Calculated properties

Within r2SCAN, rhombohedral Al5As4Sb (R3m) is found to have a lowest optical phonon at the zone centre (negative if imaginary) of 47.31 cm⁻¹.

Within r2SCAN+rVV10 and r2SCAN, orthorhombic SiSeS (Ima2) is found to have an electron Frohlich coupling of 0.752, an electron polaron binding of 46 meV, a hole Frohlich coupling of 0.860 and a hole polaron binding of 52 meV.